Simulation summary

- Ga8Rh3Y3 (space group Immm): r²SCAN elastic shear modulus 56 GPa, modulus of elasticity 143 GPa